Calculated properties

When Cu2GaBS4 in I-4 is calculated with LC-ωPBE, the unit-cell volume is 254.8 Å³ and the number of atoms in the cell is 16.
When tetragonal ZrTiPd in #107 is calculated with PBEsol, the unit-cell volume is 105.0 Å³ and the number of atoms in the cell is 6.
We ran r2SCAN+rVV10 on monoclinic PdSbSe4 in #12 and found that its unit-cell volume is 283.6 Å³, its number of formula units Z is 2 and its volume per atom is 23.63 Å³.
When ScGeS3 in C2/m is calculated with r2SCAN+rVV10, the unit-cell volume (20 atoms) is 439.4 Å³ and the volume per atom is 21.97 Å³.
We ran PBEsol on monoclinic ordered Cd0.2Hg0.8Se0.1S0.3Te0.6 in #6 and found that its unit-cell volume is 622.1 Å³ and its number of atoms in the cell is 20.
When CdIn in P4/nmm is calculated with r2SCAN+rVV10, the unit-cell volume (4 atoms) is 93.16 Å³ and the volume per atom is 23.29 Å³.
We ran PET-OMAD-S (machine-learned potential) on tetragonal SnAs in #139 and found that its unit-cell volume is 93.11 Å³ and its number of atoms in the cell is 4.
We ran PET-MAD-S 1.6 (machine-learned potential) on orthorhombic Bi2SSe2 in #62 and found that its unit-cell volume is 563.4 Å³ and its number of atoms in the cell is 20.
When BiCuTiO4 in P3 is calculated with r2SCAN+rVV10, the unit-cell volume (21 atoms) is 269.2 Å³.
When hexagonal InGaS2 in #186 is calculated with PET-MAD-S 1.6+D3(BJ) (machine-learned potential), the unit-cell volume is 190.4 Å³ and the number of formula units Z is 2.
When cubic Co3RhAl4 in #229 is calculated with PET-OMat-S (machine-learned potential), the unit-cell volume (16 atoms) is 194.4 Å³.
When rhombohedral ZrSn5N8 in #166 is calculated with AM05, the unit-cell volume (hexagonal axes) is 559.6 Å³ and the number of atoms in the cell is 42.
When monoclinic Pd5Sn in #12 is calculated with PBEsol, the unit-cell volume is 183.3 Å³ and the number of atoms in the cell is 12.
When AgI in F-43m is calculated with r2SCAN+D3, the unit-cell volume is 278.0 Å³, the number of formula units Z is 4 and the volume per atom is 34.75 Å³.
When orthorhombic AgTl3Bi in #38 is calculated with r2SCAN, the unit-cell volume (Z = 2) is 283.2 Å³.
We ran PET-OMat-S (machine-learned potential) on TiTaO4 in P2/c and found that its unit-cell volume (12 atoms) is 136.8 Å³.
We ran r2SCAN on SiO2 in P1 and found that its unit-cell volume (Z = 4) is 204.2 Å³.
We ran PBEsol on monoclinic YSc2GaN4 in #8 and found that its unit-cell volume is 187.1 Å³, its number of formula units Z is 2 and its volume per atom is 11.69 Å³.
We ran r2SCAN on cubic Zn2VO4 in #227 and found that its unit-cell volume is 588.7 Å³, its number of formula units Z is 8 and its volume per atom is 10.51 Å³.
When cubic Fe6Ga2N in #225 is calculated with PBEsol, the unit-cell volume is 381.0 Å³ and the number of formula units Z is 4.
We ran PBEsol on orthorhombic Rh2CuNi3 in #65 and found that its unit-cell volume is 140.4 Å³ and its number of formula units Z is 2.
We ran r2SCAN on tetragonal Pa4Ge9Si3 in #123 and found that its unit-cell volume is 300.5 Å³ and its number of formula units Z is 1.
When BaTbAgS3 in C2/m is calculated with r2SCAN+rVV10, the unit-cell volume is 588.5 Å³ and the number of atoms in the cell is 24.
We ran PBEsol on Hf3ZrC2N2 in Pmm2 and found that its unit-cell volume is 95.68 Å³ and its number of formula units Z is 1.
When Ge-III is calculated with TPSS, the unit-cell volume (12 atoms) is 253.7 Å³.
We ran r2SCAN+rVV10 on orthorhombic Cs4I3Br in #65 and found that its unit-cell volume is 865.9 Å³ and its number of formula units Z is 2.
When GaAg3 in P-6m2 is calculated with LDA, the unit-cell volume is 63.55 Å³ and the number of formula units Z is 1.
When orthorhombic Ca4GeSi3 in #25 is calculated with r2SCAN, the unit-cell volume is 191.4 Å³ and the number of formula units Z is 1.
We ran r2SCAN on orthorhombic YPtAl2 in #63 and found that its unit-cell volume is 304.0 Å³ and its number of formula units Z is 4.
We ran r2SCAN+rVV10 on trigonal GeGa4Te7 in #164 and found that its unit-cell volume is 326.0 Å³ and its number of formula units Z is 1.
We ran r2SCAN+U on rhombohedral Rb2Mn3F12 in #166 and found that its unit-cell volume (hexagonal axes, 51 atoms) is 796.1 Å³.
We ran PBEsol on CaPd2Si2 in I4/mmm and found that its unit-cell volume (Z = 2) is 170.7 Å³.